First-principles data

Ba2GeO4 in P21/c was studied in DFT-r2SCAN, where its mean Bader basin volume (Ba) equals 23.8 Å³, its mean Bader basin volume (Ge) equals 7.8 Å³ and its mean Bader basin volume (O) equals 16.0 Å³.
Co2 Hf1 Sn2 in Pmmn was studied in DFT-r2SCAN, where its mean Bader basin volume (Hf) equals 14.3 Å³, its mean Bader basin volume (Co) equals 15.2 Å³ and its mean Bader basin volume (Sn) equals 21.2 Å³.
Within DFT-r2SCAN, Ni5 Te1 in P-62m is found to have a mean Bader basin volume (Ni) of 10.9 Å³ and a mean Bader basin volume (Te) of 16.9 Å³.
Within DFT-r2SCAN, Sc5InAl4 in P4/mmm is found to have a mean Bader basin volume (Sc) of 12.8 Å³, a mean Bader basin volume (In) of 29.7 Å³ and a mean Bader basin volume (Al) of 26.0 Å³.